Computed values

compound; system; method; remark; result; experimental value
Pd(001) deposited on zircon-type ScPO₄(100); -; r2SCAN+rVV10 with HSE06 band edges; -; Schottky barrier Φ_n 2.67 eV; -
BeTe(110)/MoSi₂ interface; -; r2SCAN with HSE06 band edges; "this method failed a lab check: a barrier's change between two contacts on one III–V crystal; this method failed a lab check: a barrier's change between two nitrides or other such compounds on Si or Ge"; "Schottky barrier Φ_n 1.79 eV; Schottky barrier Φ_p 0.62 eV"; -
TiAl on GaP(110); -; r2SCAN with HSE06 band edges; "this method failed a lab check: a barrier's change between two contacts on one III–V crystal; this method failed a lab check: a barrier's change between two nitrides or other such compounds on Si or Ge"; "Schottky barrier Φ_n 0.88 eV; Schottky barrier Φ_p 1.35 eV"; -
trigonal Sc₂C(0001) deposited on tetragonal BaS₃(001), coincidence cell 2; -; r2SCAN+rVV10 with HSE06 band edges; this method failed a lab check: a barrier's change between two metals on one substrate; "Schottky barrier Φ_n 0.288 eV; Schottky barrier Φ_p 2.16 eV"; -
CdS(101̄0)/TaSi₂ interface; -; r2SCAN with HSE06 band edges; "this method failed a lab check: a barrier's change between two contacts on one III–V crystal; this method failed a lab check: a barrier's change between two nitrides or other such compounds on Si or Ge"; "Schottky barrier Φ_n 0.11 eV; Schottky barrier Φ_p 2.05 eV"; -
face-centered cubic Al(110) deposited on palmierite-type Ba₃V₂O₈(011̄2), coincidence cell 3; -; r2SCAN+rVV10 with HSE06 band edges; this method failed a lab check: a barrier's change between two metals on one substrate; "Schottky barrier Φ_n 0.529 eV; Schottky barrier Φ_p 4.81 eV"; -
1L WSSe (S side down)/graphite interface; -; r2SCAN+rVV10 with HSE06 band edges; this method failed a lab check: a barrier's change between two contacts, against spectra; "Schottky barrier Φ_n 0.469 eV; Schottky barrier Φ_p 1.461 eV"; -
tetragonal Pd₄S(001) deposited on trigonal Ge₂Sb₂Te₅(0001); -; r2SCAN+rVV10 with HSE06 band edges; this method failed a lab check: a barrier's change between two metals on one substrate; "Schottky barrier Φ_n 0.0908 eV; Schottky barrier Φ_p 0.242 eV"; -
cubic LaTe(100) deposited on tetragonal MgF₂(100); -; r2SCAN+rVV10 with HSE06 band edges; this method failed a lab check: a barrier's change between two metals on one substrate; "Schottky barrier Φ_n 1.21 eV; Schottky barrier Φ_p 8.42 eV"; -
4H-SiC(0001̄)/Mo interface; -; r2SCAN with HSE06 band edges; this method failed its lab check; "Schottky barrier Φ_n 1.05 eV; Schottky barrier Φ_p 2.08 eV"; "Mo on SiC (4H): Schottky barrier for electrons 1.11 eV (film, (0001) face, n-type, as deposited, I-V); Mo on SiC (6H): Schottky barrier for holes 1.6 eV (300 K, p-type, I-V)"
face-centered cubic Pt(100) deposited on β-SiB₃(100); -; r2SCAN+rVV10 with HSE06 band edges; this method failed a lab check: a barrier's change between two metals on one substrate; "Schottky barrier Φ_n 1.07 eV; Schottky barrier Φ_p 1.12 eV"; -
tetragonal Sn(101) deposited on triclinic HfZrO₄(110) [baddeleyite (110)]; -; r2SCAN+rVV10 with HSE06 band edges; this method failed a lab check: a barrier's change between two metals on one substrate; "Schottky barrier Φ_n 1.37 eV; Schottky barrier Φ_p 4.00 eV"; -
CsCl-type PrMg(111) deposited on α-GaF₃(0001); -; r2SCAN+rVV10 with HSE06 band edges; "this method failed a lab check: a barrier's change between two metals on one substrate; 4f levels left out"; "Schottky barrier Φ_n 0.35 eV; Schottky barrier Φ_p 7.42 eV"; -
cubic Co₂MnSi(111) deposited on cubic C(111); -; r2SCAN+rVV10 with HSE06 band edges; this method failed a lab check: a barrier's change between two metals on one substrate; "Schottky barrier Φ_n 4.01 eV; Schottky barrier Φ_p 1.29 eV"; -
1L SnSe/W(110) interface; -; r2SCAN+rVV10 with HSE06 band edges; "the sheet didn't stay whole; this method failed a lab check: a barrier's change between two contacts, against spectra"; "Schottky barrier Φ_n 0.840 eV; Schottky barrier Φ_p 0.706 eV"; -
a-Al₀.₈Dy₀.₂O₁.₅/GaN gate stack; -; r2SCAN with hybrid band edges; "a learned potential made the glass; this method failed a lab check: barrier for electrons; 4f levels left out"; CBO (barrier for electrons) 2.331 eV; -
P-6m2 TaN(10-10) on P21/c SrBiO3(010); -; r2SCAN+rVV10 with HSE06 band edges; this method failed a lab check: a barrier's change between two metals on one substrate; "Schottky barrier Φ_n -0.21 eV; Schottky barrier Φ_p 1.30 eV"; -
substitutional Zn on the In site at the TiN(001)/InP(001) interface; 1.43 × 10¹⁴ atoms per square centimeter; r2SCAN meta-GGA; "a nearly equal site gives another shift; the Fermi level reaches a band edge; an idealized interface; this method failed its lab check on Si and Ge"; "electron barrier height 0.70 eV; valence-band Schottky barrier 0.33 eV"; -
3C-SiC(110)/ZrSi₂ interface; -; r2SCAN with HSE06 band edges; this method failed its lab check; "Schottky barrier Φ_n 0.80 eV; Schottky barrier Φ_p 1.42 eV"; -
1L SnS/Mo(100) interface; -; r2SCAN+rVV10 with HSE06 band edges; "the sheet didn't stay whole; this method failed a lab check: a barrier's change between two contacts, against spectra"; "Schottky barrier Φ_n 0.962 eV; Schottky barrier Φ_p 1.176 eV"; -
O as an interstitial at the interface of C49-TiSi2(131) on Si(111); 1.3×10¹⁴ per cm²; r2SCAN meta-GGA; "another sort of site lies lower; an idealized interface; this method failed its lab check"; "electron barrier height 0.64 eV; valence-band Schottky barrier 0.14 eV"; -
Ni(111) deposited on Hf-terminated orthorhombic perovskite-type SrHfO₃(101); -; r2SCAN+rVV10 with HSE06 band edges; -; Schottky barrier Φ_n 2.97 eV; -
cubic Nb₃Sn(110) deposited on rhombohedral RbDyO₂(101̄4); -; r2SCAN+rVV10 with HSE06 band edges; "this method failed a lab check: a barrier's change between two metals on one substrate; 4f levels left out"; "Schottky barrier Φ_n 0.72 eV; Schottky barrier Φ_p 4.32 eV"; -
Fm-3m TiN(100) on F-43m GaN(100); -; r2SCAN+rVV10 with HSE06 band edges; this method failed a lab check: a barrier's change between two metals on one substrate; "Schottky barrier Φ_n 1.22 eV; Schottky barrier Φ_p 1.78 eV"; TiN on GaN: Schottky barrier for electrons 0.46 eV (single crystal, (0001) face, 273 K, n-type, sputtered contact film also contains alpha-Ti, current-voltage)
O-terminated diamond(001)/GdSi interface; -; r2SCAN with HSE06 band edges; "this method failed its lab check; 4f levels left out"; "Schottky barrier Φ_n 2.94 eV; Schottky barrier Φ_p 2.36 eV"; -
Ir(111) deposited on TiO₂(001) (anatase type); -; r2SCAN+rVV10 with HSE06 band edges; -; Schottky barrier Φ_n 0.70 eV; -
hexagonal LiPd(101̄0) deposited on tetragonal K₂UO₄(001); -; r2SCAN+rVV10 with HSE06 band edges; this method failed a lab check: a barrier's change between two metals on one substrate; "Schottky barrier Φ_n 0.757 eV; Schottky barrier Φ_p 2.53 eV"; -
cubic LuPd(100) deposited on monoclinic Zn₂V₂O₇(111); -; r2SCAN+rVV10 with HSE06 band edges; this method failed a lab check: a barrier's change between two metals on one substrate; "Schottky barrier Φ_n 0.38 eV; Schottky barrier Φ_p 3.07 eV"; -
rutile-type RuO₂(100) deposited on hexagonal CuScO₂(101̄0); -; r2SCAN+rVV10 with HSE06 band edges; this method failed a lab check: a barrier's change between two metals on one substrate; "Schottky barrier Φ_n 2.78 eV; Schottky barrier Φ_p 0.871 eV"; -
body-centered cubic W(110) deposited on cubic CdTe(110); -; r2SCAN+rVV10 with HSE06 band edges; this method failed a lab check: a barrier's change between two metals on one substrate; "Schottky barrier Φ_n -0.25 eV; Schottky barrier Φ_p 1.54 eV"; W on CdTe: Schottky barrier for holes 1.05 eV
hexagonal Zr(101̄1) deposited on cubic LuNiSb(110); -; r2SCAN+rVV10 with HSE06 band edges; this method failed a lab check: a barrier's change between two metals on one substrate; "Schottky barrier Φ_n 0.31 eV; Schottky barrier Φ_p 0.04 eV"; -
In(101) deposited on scheelite-type SrMoO₄(112); -; r2SCAN+rVV10 with HSE06 band edges; -; Schottky barrier Φ_n 0.874 eV; -